{"formula": "CsRhP", "sg": "P4/nmm", "xc": "vdW-DF3-opt2", "conventional cell volume (Z = 2) [Å³]": 182.5}